Calculations on Ba2SrCl6 in Immm with r2SCAN+rVV10 yield a unit-cell volume (Z = 2) of 554.9 Å³.